Calculated properties

| Crystal | Space group | System | Method | Remark | Result |
|---|---|---|---|---|---|
| MgCd2ZnTe4 | I-4 | Mn on Mg's site | r2SCAN+rVV10 with HSE06 band edges | - | unpaired electrons (charge 0) 5 |
| orthorhombic BeMo₄C₂ | Cmcm | - | DFT (r2SCAN) | - | share of sunlight that a flat surface absorbs 39 %; transmittance of daylight through a film 10 nm thick 19 %; plasmonic quality −ε1/ε2 at 633 nm 0.00; reflectance at 633 nm 58 %; contrast of the reflectance between polarisations at 633 nm 9 points; mean ε2 of the transitions between bands from 800 to 2500 nm 48.2 |
| NiMn2Se5 | Cmcm | - | r2SCAN+rVV10 | - | field gradient Vzz (Ni) -4.33 ×10²¹ V/m²; field gradient's asymmetry (Ni) 0.49; quadrupole coupling size (Ni) 17.0 MHz; highest NQR line (Ni) 8.81 MHz; field gradient Vzz (Mn) 1.40 ×10²¹ V/m²; field gradient's asymmetry (Mn) 0.32 |
| orthorhombic RhNb₃C | Cmcm | - | DFT (r2SCAN) | - | permittivity at 633 nm (ε1) -1.3; permittivity at 633 nm (ε2) 26 |
| hexagonal AgMgY | P6̄2m | - | DFT (r2SCAN) | - | resistivity times mean free path along worst axis 22.1 ×10⁻¹⁶ Ω m² |
| tetragonal RbMoO₅PCl | P4/nmm | - | r2SCAN+U | - | energy above hull 0.0 meV/atom; density 3.43 g/cm³ |
| tetragonal GaCd₂CuTe₄ | I4̄2m | - | HSE06+SOC | - | undoped Seebeck coefficient (600 K) -584 μV/K; undoped Seebeck coefficient (900 K) -365 μV/K |
| triclinic SnCs₃PSe₇ | P1̄ | - | r2SCAN+rVV10 | - | elastic constant (C24) -1.7 GPa; elastic constant (C25) 0.9 GPa; elastic constant (C26) -3.0 GPa; elastic constant (C34) -3.5 GPa; elastic constant (C35) 0.1 GPa; elastic constant (C36) -1.0 GPa |
| Ni2P on Si(110) | - | - | r2SCAN with HSE06 band edges | this method failed its lab check | electron barrier 0.54 eV; hole barrier 0.57 eV |
| (112̄0) hexagonal HgP₂ surface | P6₃/mmc | d_slab = 8.2 Å | hybrid DFT (HSE06) | doubtful: this k-mesh is coarse for a metal | work function 4.52 eV |
| SrGe2 | Pnma | (101) surface, ending in SrGe2 over Ge, from the bulk band edges | hybrid DFT (HSE06) | - | surface electron affinity 3.28 eV |
| monoclinic Y₂LaNa₃Te₆ | C2/m | - | r2SCAN+rVV10 | - | distance to the next valence band 0.00 eV |
| B1 MgO(100)/rhombohedral KHoS₂(101̄4) | - | - | r2SCAN+rVV10 with HSE06 band edges | 4f levels left out | valence offset (film less substrate) -0.582 eV; conduction offset (film less substrate) 2.93 eV |
| CuSc4MnSe8 | R3m | - | r2SCAN+rVV10 | - | computed band gap 0.00 eV |
| monoclinic Pb₂LiK₃O₆ | C2/m | - | r2SCAN shifted to the HSE06 gap | - | refractive index at long wavelengths 1.98; electronic permittivity 3.94; refractive index at 589 nm 2.07; birefringence at long wavelengths 0.094; birefringence at 589 nm 0.109; Abbe number 14 |
| triclinic TiCuTlTe₃ | P1̄ | neutral thallium-on-tellurium antisite defect (Tl_Te) (next to 3 Ti), 36-atom supercell | DFT (r2SCAN) | - | computed gap between filled and empty levels 0.000 eV |